DFT results

* CuAg6Sb2 [P-62m]: PBEsol volume 18.9 Å³ per atom
* FeSn2 [Fmmm], Mn substituting for Sn (site 2 of 2), 1 in 24: PBEsol lattice constant a 5.213 Å, lattice constant b 9.117 Å, lattice constant c 9.063 Å, mean distance from the doped site to its 15 nearest neighbours 3.090 Å, change in volume per atom -1.061 %
* Cs2SnSiTe4 [P21/c]: r²SCAN+rVV10 density 4.81 g/cm³, energy above competing phases -16 meV/atom, cohesive energy 3.20 eV/atom
* Y5RuPd4 [P4/mmm]: r2SCAN resistivity times mean free path along worst axis 14.8 ×10⁻¹⁶ Ω m²
* tetragonal magnesium fluoride (101) with a cubic cadmium selenide (110) overlayer, lattice match 2: r²SCAN+rVV10 work of separation 0.283 J/m², shortest distance across 2.40 Å, interface dipole 0.0294 eV
* CrPd6Cu2 [C2/m]: r2SCAN nearest neighbours (Cr–Pd) 2.59 Å, nearest neighbours (Pd–Cu) 2.65 Å
* copper(111) on top of tantalum pentoxide (110): r²SCAN+rVV10 (remark: this method failed a lab check: a work of adhesion's change between two substrates) work of separation 1.04 J/m², work of adhesion (at most twice the metal's surface energy) 1.04 J/m², contact angle 116 degrees
* La2MgPdO6 [R-3]: r2SCAN vibrational free energy (50 K) 61 meV/atom, vibrational free energy (100 K) 59 meV/atom, vibrational free energy (200 K) 48 meV/atom, vibrational free energy (298 K) 30 meV/atom, vibrational free energy (600 K) -64 meV/atom, vibrational free energy (1000 K) -244 meV/atom
* Na3YPa2Te6 [C2/m]: r²SCAN+rVV10 volume 31.3 Å³ per atom
* BaCaMgP2 [Cmc21]: r²SCAN with spin–orbit coupling (remark: The undoped crystal's own electrons and holes change the coefficient by 10 μV/K or more up to 10¹⁸ per cm³ at 900 K, and the second set's often at heavier doping and lower temperature too. Those values hang on the gap, and on giving electrons and holes the same relaxation time. r2SCAN usually makes a gap too narrow. HSE06 gives these bands a gap of 1.38 eV) undoped Seebeck coefficient (600 K) -237 μV/K, undoped Seebeck coefficient (900 K) -194 μV/K
* Ba3AcMnFeTi2O12 [I41/amd]: r2SCAN calculated band gap 1.59 eV
* Sr2NF [Fd-3m], neutral V_N, N-rich: r2SCAN unrelaxed formation energy 3.57 eV
* SrMg3(CO3)4 [R32]: r2SCAN vibrational free energy (50 K) 107 meV/atom, vibrational free energy (100 K) 106 meV/atom, vibrational free energy (200 K) 99 meV/atom, vibrational free energy (298 K) 86 meV/atom, vibrational free energy (600 K) 17 meV/atom, vibrational free energy (1000 K) -123 meV/atom
* tetragonal zinc germanium arsenide (100)/tetragonal AlInP2(001) [zincblende (100)] interface, lattice match 3: r²SCAN+rVV10 (remark: not checked against measurements) valence offset (film less substrate) 0.72 eV, conduction offset (film less substrate) -0.49 eV
* InSnSe3 [P-1]: HSE06 with spin–orbit coupling undoped conductivity over relaxation time (best conducting, 300 K) 190 ×10¹⁸ per Ω m s, undoped conductivity over relaxation time (best conducting, 600 K) 200 ×10¹⁸ per Ω m s, undoped conductivity over relaxation time (best conducting, 900 K) 200 ×10¹⁸ per Ω m s, undoped conductivity over relaxation time (second, 300 K) 41 ×10¹⁸ per Ω m s, undoped conductivity over relaxation time (second, 600 K) 40 ×10¹⁸ per Ω m s, undoped conductivity over relaxation time (second, 900 K) 39 ×10¹⁸ per Ω m s
* ThCr2Si2-type LaCo2Si2: r²SCAN, for the best-conducting or the mean polarisation (remark: above a zero of ε1 at 1.59 eV that is too damped to count) energy of the lowest plasmon for the best-conducting or the mean polarisation 15.46 eV
* Ta2Se3 [P21/m]: HSE06 volume 20.0 Å³ per atom
* K2Pb2Ge2O7 [P-3], positive charge carriers (holes): r²SCAN with spin–orbit coupling Seebeck coefficient at 600 K (doping 1e+18 per cm³) 750 μV/K, Seebeck coefficient at 600 K (doping 1e+19 per cm³) 552 μV/K, Seebeck coefficient at 600 K (doping 1e+20 per cm³) 354 μV/K, Seebeck coefficient at 600 K (doping 1e+21 per cm³) 159 μV/K
* Zn2SiO4-V [Imma]: r2SCAN (remark: without LO-TO splitting) highest zone-center phonon frequency 916 cm⁻¹
* CsAgDyCl5 [C2/c]: r²SCAN+rVV10 shifted to the HSE06 gap refractive index at 589 nm (at 28° from a) 1.72, refractive index at 589 nm (at 44° from c) 1.76, refractive index at 589 nm (along b) 1.76
* K2TlCrI6 [R-3]: r²SCAN+U+rVV10 shifted to the HSE06 gap calculated onset above band gap 0.05 eV, onset of direct absorption at 10 per μm 1.96 eV, direct absorption at 589 nm 23 per μm, efficiency of an ideal solar cell 0.5 μm thick by direct absorption 25.7 %
* Ir3Ga2Al [P4/mmm], +1.5% biaxial strain in the (001) plane: SevenNet-0 (machine-learned potential) lowest optical phonon at the zone centre (negative if imaginary) 39.45 cm⁻¹
* KBaMnO4 [Pnma]: r²SCAN+U shear modulus 23.4 GPa, Young's modulus 61.4 GPa, Poisson ratio 0.31, density 4.23 g/cm³, hydrostatic bulk modulus 53.8 GPa, universal anisotropy index 0.61
* Rb4CuAuP2 [C2/m]: HSE06 calculated least direct gap 1.65 eV, calculated band gap with spin-orbit coupling 1.61 eV, calculated least direct gap with spin-orbit coupling 1.61 eV